First-principles data

Compound, Space group, Functional, Result
LiSbSe2, #166, G0W0@r2SCAN (with r2SCAN's spin-orbit coupling added), "calculated Eg^dir (G0W0+SOC) 1.11 eV; calculated ΔEg (direct minus fundamental, SOC-corrected G0W0) 0.03 eV"
Ba2LuBiO6, Fm-3m, HSE06, calculated smallest direct gap 3.65 eV; theoretical density 8.11 g/cm^3; E_hull (compound itself excluded from the hull) -86 meV/atom
TiMoH3, #67, r2SCAN, theoretical density 6.00 g/cm^3; E_hull (compound itself excluded from the hull) 118 meV/atom; atomisation energy per atom 3.67 eV/atom; density of states at the Fermi energy 0.51 per eV per atom
KOH·3H2O, #35, r2SCAN+rVV10, theoretical density 1.97 g/cm^3; E_hull (compound itself excluded from the hull) 38 meV/atom; atomisation energy per atom 3.56 eV/atom